Simulation summary

When ScAl6N7 in P63 is calculated with r²SCAN, for one domain at 0 K, the abs(d_33) is 8.3 pC/N.